{"compound": "ZnPb4S2Te3", "space_group": "R3m", "method": "SCAN+rVV10", "orientationally averaged effective hole mass (harmonic average) [m0]": 0.818}
{"compound": "ZrGeO4", "space_group": "Pmmm", "method": "DFT-r2SCAN", "orientationally averaged effective hole mass (harmonic average) [m0]": 2.073}
{"compound": "LuAgMo2O8", "space_group": "P-3m1", "system": "at 15 GPa", "method": "DFT-PBEsol", "orientationally averaged effective hole mass (harmonic average) [m0]": 2.861}
{"compound": "barium silver oxide (Ba2Ag2O3)", "space_group": "C2/m, monoclinic", "method": "DFT-PBEsol", "remark": "doubtful", "orientationally averaged effective hole mass (harmonic average) [m0]": 1.763}